Compound	Symmetry	Case	measured	Method	Result
VBr3	P-1	-	-	r2SCAN+U+rVV10	largest phonon frequency in the Brillouin zone 316 1/cm; highest LO phonon frequency at Γ 315 1/cm; arithmetic mean of the phonon frequencies 145 1/cm; equivalent Debye temperature for the first phonon frequency moment 278 K; largest gap in the phonon spectrum 31 1/cm; ZPE 27.0 meV atom⁻¹
Hg2RbS2Br	P21/m	-	-	r2SCAN+rVV10	average volume of rubidium atoms by Bader partitioning 28.6 Å³; average volume of mercury atoms by Bader partitioning 27.6 Å³; average volume of sulfur atoms by Bader partitioning 30.8 Å³; average volume of bromine atoms by Bader partitioning 45.5 Å³
Sn4Cu5	P21/c	-	-	DFT-r2SCAN	volume 17 Å3/atom
cubic Li2AgSb(110)/orthorhombic Sb2Se3(100) heterostructure	-	-	-	r2SCAN+rVV10 with HSE06 band edges	valence-band edge of the film above that of the substrate 1.53 eV; conduction-band edge of the film above that of the substrate 0.86 eV
corundum-type Ti2O3	-	-	a = 5.155, c = 13.61 Å (corundum)	B3LYP	cell length a 5.225 angstrom; cell parameter along the c axis 13.661 angstrom
AlSiCN(100) surface	Pmm2	-	-	r2SCAN+rVV10	VBM depth below vacuum 4.3 eV
HfGeSi	Cmcm	-	-	DFT-r2SCAN	average interband ε₂ between 800 and 2500 nm 26
CrMoV2	F-43m	under biaxial strain of +3% in the (001) plane, other dimensions fixed	-	DFT-HSE06	lowest optical phonon frequency at Γ (imaginary shown as negative) 219.8 1/cm